First-principles data

We ran r2SCAN meta-GGA on amorphous Zr$_{67}$W$_{21}$Si$_{12}$ (at.%) (remark: a learned potential made the glass) and found that its isochoric specific heat capacity from harmonic phonons at 100 K is 0.164 J/g·K, its isochoric specific heat capacity from harmonic phonons at 150 K is 0.199 J/g·K, its isochoric specific heat capacity from harmonic phonons at 200 K is 0.215 J/g·K, its isochoric specific heat capacity from harmonic phonons at 250 K is 0.224 J/g·K, its isochoric specific heat capacity from harmonic phonons at 300 K is 0.229 J/g·K and its isochoric specific heat capacity from harmonic phonons at 400 K is 0.234 J/g·K.